Calculated properties

| formula | system | functional | softest optical mode frequency at q = 0 (negative if unstable) [1/cm] | average ε$_∞$ | polarization-averaged long-wavelength refractive index |
|---|---|---|---|---|---|
| β-NbNO | under biaxial strain of +1% in the (010) plane | r2SCAN+D3(BJ) | 153.5 | 9.351 | 3.058 |